Calculations on magnesium vanadium oxide (MgVO₃) (space group Cmcm) (-1% biaxial strain parallel to (010)) with DFT-r2SCAN yield an electron effective mass of 2.35 m_e. Calculations on Ag2MgSiO4 (space group I-42m) with DFT-PBEsol yield an electron effective mass of 0.31 m_e. With DFT-HSE06, we obtain for SnZrO3 (space group Amm2) (-0.5% biaxial strain in the (010) plane) an electron effective mass of 0.36 m_e. With BLYP, we obtain for Cd₂Zn₄Te₅Se (space group Cm) an electron effective mass of 0.07 m_e. Calculations on ordered RbMg₀.₅Cd₀.₅F₃ (space group Fm3̄m) with DFT-r2SCAN yield an electron effective mass of 0.54 m_e. With DFT-r2SCAN, we obtain for ScCuOTe (space group P4/nmm) an electron effective mass of 1.50 m_e. With r²SCAN+U, we obtain for thallium tin molybdenum fluoride (TlSn₂MoF₈) (space group P1̄) an electron effective mass of 0.68 m_e. With DFT-r2SCAN, we obtain for Al₂AsO₇H₃ (space group C2/m) an electron effective mass of 0.53 m_e. With r²SCAN+rVV10, we obtain for ReK₂OCl₅ (space group Pnma) an electron effective mass of 4.20 m_e. Calculations on Au4S4I3Br (space group P1) with HSE06+D3(BJ) yield an electron effective mass of 0.59 m_e. With r²SCAN+rVV10, we obtain for barium bismuth gold selenide (BaBiAuSe₃) (space group P2₁/m) an electron effective mass of 0.39 m_e. With r²SCAN+U, we obtain for Ca3CoScO6 (space group R-3c) an electron effective mass of 7.50 m_e.